Gd3Ni (space group Pnma) by r2SCAN => N(E_F) 1.01 per eV per atom
chalcopyrite LiInTe2 by r2SCAN and r2SCAN+rVV10 => electronic dielectric constant 6.43, ionic part of the relative permittivity 2.61, n 2.54, birefringence 0.081, reflectivity below the band gap 0.189, electronic polarizability 20.1 Å³ per formula unit
Ca2SnGeTe4 (space group Cm) by r2SCAN => average volume per atom 32 Å^3/atom
Hf4Zr3N8 (space group C2/m) by r2SCAN => plasma energy 5.94 eV, rms Fermi velocity ⟨v_F²⟩^(1/2) 9.27 ×10⁵ m/s, ρλ 13.6 ×10⁻¹⁶ Ω m², minimum unscreened plasma frequency 5.88 eV, ħω_p (max) 6.07 eV, product of bulk resistivity and mean free path (ρ_0λ) along the optimal axis 13.3 ×10⁻¹⁶ Ω m²
Zr2FePdBi2 (space group I-42d), n-type carriers by HSE06 + SOC => Seebeck coefficient at 600 K and a carrier concentration of 1e+18 cm⁻³ -629 μV K⁻¹, Seebeck coefficient at 600 K and a carrier concentration of 1e+19 cm⁻³ -432 μV K⁻¹, Seebeck coefficient at 600 K and a carrier concentration of 1e+20 cm⁻³ -244 μV K⁻¹, Seebeck coefficient at 600 K and a carrier concentration of 1e+21 cm⁻³ -107 μV K⁻¹
Na5TbMo4O16 (space group I4_1/a) by r2SCAN => n(Tb 5d) per atom summed over filled states 1.1, band center ε_5d − E_VBM of occupied Tb states -2.79 eV, n(Mo 4d) per atom summed over filled states 3.4, band center ε_4d − E_VBM of occupied Mo states -3.57 eV, n(O 2p) per atom summed over filled states 4.8, band center ε_2p − E_VBM of occupied O states -1.82 eV
CaCo2Si2 (space group I4/mmm) by r2SCAN => wavenumber of the lowest-lying optical phonon at the Brillouin zone centre (negative if imaginary) 217.6 cm^-1
CsPdScCl6 (space group P312) by r2SCAN+rVV10 => formation energy from the elements -1.9 eV per atom
Nd4Mg3Co2 (space group P2/m) by r2SCAN => formation energy from the elements -0.1 eV per atom
W6PtAl (space group Pm-3) by PET-MAD-S 1.6 (machine-learned potential) => wavenumber of the lowest-lying optical phonon at the Brillouin zone centre (negative if imaginary) 94.54 cm^-1
LiNbSiO5 (space group C2/c) by r2SCAN => formation energy from the elements -2.9 eV per atom
Fm-3m TaC(100) on Pnma BaH2(011) by r2SCAN+rVV10 with HSE06 band edges (remark: this method failed a lab check: a barrier's change between two metals on one substrate) => p-type Schottky barrier height 3.22 eV